Computed values

Q: What does PBE+D3(BJ) give for ZnCdAs2S6 (C2, monoclinic)?
A: The volume of the conventional unit cell is 429.0 Å³, the number of formula units Z is 2 and the volume per atom is 21.45 Å³.

Q: What does DFT (r2SCAN) give for Ru2AcC2 (Fddd, orthorhombic)?
A: The conventional cell volume (40 atoms) is 588.4 Å³.

Task: estimate the DFT (PBEsol) result for PbCa4Te5 (I4/mmm, tetragonal).
Answer: cell volume V 634.7 Å³ and number of atoms in the cell 20

Task: estimate the DFT (r2SCAN) result for NaIO3 (Pnma, orthorhombic).
Answer: cell volume (20 atoms) 295.6 Å³ and volume per atom 14.78 Å³

Q: What does DFT (r2SCAN) give for NaPa(AsO4)2 (I-4m2)?
A: The unit-cell volume (24 atoms) is 312.5 Å³.

Task: estimate the r2SCAN+U result for NiPd3O4 (Cmmm).
Answer: volume of the conventional unit cell 194.1 Å³ and number of formula units Z 2

Q: What does DFT (r2SCAN) give for LaYCu4 (F-43m)?
A: The conventional cell volume (Z = 4) is 423.4 Å³.

Task: estimate the DFT (r2SCAN) result for Zr2NiS4 (Pm, monoclinic).
Answer: conventional cell volume 135.9 Å³, number of formula units Z 1 and volume per atom 19.41 Å³

Q: What does DFT (PBE) give for SnNiC (F-43m, cubic)?
A: The cell volume V is 174.6 Å³ and the number of atoms in the cell is 12.

Q: What does r2SCAN+U give for ReCrPbO6 (P312, trigonal)?
A: The unit cell volume is 121.0 Å³, the number of atoms in the cell is 9 and the volume per atom is 13.44 Å³.

Q: What does DFT (r2SCAN) give for Ba2Zn4InGe3 (P-4m2)?
A: The volume of the unit cell (10 atoms) is 223.9 Å³.

Q: What does hybrid DFT (HSE06) give for Al3PtCo2 (P2/m, monoclinic)?
A: The volume of the unit cell (Z = 1) is 73.60 Å³.

Q: What does DFT (r2SCAN) give for AuIrNb6 (Pm-3, cubic)?
A: The unit-cell volume (Z = 1) is 139.0 Å³.

Task: estimate the DFT (PBEsol) result for Al2InN3 (I-4m2, tetragonal).
Answer: unit cell volume 143.7 Å³ and number of atoms in the cell 12

Task: estimate the DFT (PBEsol) result for GaScInN3 (Imm2).
Answer: unit-cell volume 133.7 Å³, number of formula units Z 2 and volume per atom 11.14 Å³

Task: estimate the r2SCAN+rVV10 result for Ti2Mg3KSb3O15 (P-3, trigonal).
Answer: unit-cell volume (48 atoms) 557.8 Å³